Calculated properties

formula  space group  method  result
tetragonal Cu2Co3Ni3  P-4m2, tetragonal  DFT-PBEsol  volume of the unit cell 85.05 Å³; number of formula units Z 1
wurtzite CdSe  -  WC  unit cell volume 112.4 Å³; number of atoms in the cell 4